DFT results

Within r2SCAN meta-GGA, NbAl2 (I41/amd) is found to have a cell volume V of 386.2 Å³, a number of atoms in the cell of 24 and a volume per atom of 16.09 Å³.
MoWC2 (#187) was studied in GGA-PBEsol, where its cell volume V equals 40.85 Å³, its number of formula units Z equals 1 and its volume per atom equals 10.21 Å³.
Within PET-OMat-S (machine-learned potential), Zr4Si3Ge (P2/m) is found to have a cell volume V of 149.1 Å³ and a number of formula units Z of 1.
Within HSE06 hybrid DFT, CsFe(CO3)2 (R-3) is found to have a cell volume V (hexagonal axes) of 424.8 Å³, a number of formula units Z of 3 and a volume per atom of 14.16 Å³.
RbKZn2As2 (P-3m1) was studied in revTPSS, where its cell volume V equals 160.8 Å³ and its number of atoms in the cell equals 6.
Rb2FrI2Br (#8) was studied in r2SCAN meta-GGA, where its cell volume V equals 1225 Å³, its number of formula units Z equals 4 and its volume per atom equals 51.03 Å³.
Sn3Au3In (#148) was studied in SevenNet-0 (machine-learned potential), where its cell volume V (hexagonal axes, 42 atoms) equals 1077 Å³.
Within DFT-LDA, SrC2N2Se2 (#15) is found to have a cell volume V of 520.7 Å³, a number of formula units Z of 4 and a volume per atom of 18.60 Å³.